First-principles data

When ordered MnSe<sub>0.75</sub>S<sub>0.25</sub> (P-43m, #215) (keeping the Mg<sub>4</sub>Se<sub>3</sub>S lattice) is calculated with HSE06, the net magnetization is 2.50 μB/atom.
We ran r2SCAN on Sr<sub>2</sub>Ti<sub>3</sub>O<sub>8</sub> (Cmm2, #35) and found that its net magnetization is 0.00 μB/atom.